## Ag5Au12Ga2 in No. 12
r²SCAN results
conventional cell volume: 670.7 Å³
number of formula units Z: 2

## Y4Ni3Ga in No. 25
PBEsol results
conventional cell volume (8 atoms): 161.6 Å³